[hybrid DFT (HSE06)] TaMo3O8 (No. 148) (remark: another spin order may be lower): total spin moment = 7.00 μB/formula unit
[DFT (r2SCAN)] Al4GeO8 (No. 12): total spin moment = 0.00 μB/formula unit
[AM05] Co3Al4 (No. 139) (remark: another spin order may be lower): total spin moment = 2.65 μB/formula unit
[DFT-PBEsol] TiAg (No. 141) (remark: another spin order may be lower): total spin moment = 1.35 μB/formula unit
[DFT (r2SCAN)] LaY3S4 (No. 139): total spin moment = 0.00 μB/formula unit
[DFT (r2SCAN)] Mg4V2O7 (No. 64): total spin moment = 0.00 μB/formula unit
[DFT (r2SCAN)] GdNi3 (No. 166): total spin moment = 6.54 μB/formula unit
[OFR2] NbCo4Ti5 (No. 123) (remark: doubtful): total spin moment = 3.34 μB/formula unit
[HISS] HfCrRuAl (No. 216): total spin moment = 3.0 μB/formula unit
[DFT (r2SCAN)] MgZr4Co5 (P4/mmm): total spin moment = 2.84 μB/formula unit
[r2SCAN+rVV10] Ba2Ca2Sn3O10 (No. 64): total spin moment = 0.00 μB/formula unit
[DFT (LDA)] UCo4In (No. 216): total spin moment = 0.00 μB/formula unit
[DFT (r2SCAN)] WMo7N12 (No. 5): total spin moment = 0.00 μB/formula unit
[PBEsol0] RbNiPF6 (No. 143) (remark: another spin order may be lower): total spin moment = 2.00 μB/formula unit
[r2SCAN+rVV10] CuCrP2Se6 (No. 14) (remark: the magnetic order is undecided): total spin moment = 3.0 μB/formula unit
[DFT (r2SCAN)] LiAc2PuS5 (No. 36): total spin moment = 0.00 μB/formula unit
[vdW-DF3-opt2] CsSbCl4 (No. 13): total spin moment = 0.00 μB/formula unit
[AM05] USAs (P4/nmm): total spin moment = 2.20 μB/formula unit
[DFT-PBEsol] FeTi2Si2 (No. 127) (remark: other calculations of this phase find no net moment): total spin moment = 0.83 μB/formula unit
[r2SCAN+rVV10] MgPd2Tl (No. 225): total spin moment = 0.00 μB/formula unit
[DFT (r2SCAN)] Mn2Pd9Sb (P4/mmm): total spin moment = 9.65 μB/formula unit
[DFT (r2SCAN)] Ni2SeO4 (No. 91): total spin moment = 0.00 μB/formula unit
[DFT (r2SCAN)] IrSn2Sb (No. 64): total spin moment = 0.00 μB/formula unit
[DFT (r2SCAN)] LiAlTa2O5 (P-6c2): total spin moment = 0.00 μB/formula unit
[SCAN] Co6Ni2SiGe3 (No. 6) (remark: another spin order may be lower): total spin moment = 4.73 μB/formula unit
[DFT-PBEsol] LaCo3Ni2 (Cmmm): total spin moment = 4.70 μB/formula unit
[DFT (r2SCAN)] CuSn4S8 (No. 216): total spin moment = 0.00 μB/formula unit
[DFT (r2SCAN)] Ca3Pd2Cu (Pnma): total spin moment = 0.00 μB/formula unit
[WC] TiVO4 (No. 113) (remark: other calculations of this phase find no net moment): total spin moment = 0.99 μB/formula unit
[AM05] BiMnO3 (No. 161): total spin moment = 4.00 μB/formula unit
[r2SCAN+rVV10] Sr2CBi (No. 122): total spin moment = 0.00 μB/formula unit
[r2SCAN+D4] Y4O5Cl2 (No. 166): total spin moment = 0.00 μB/formula unit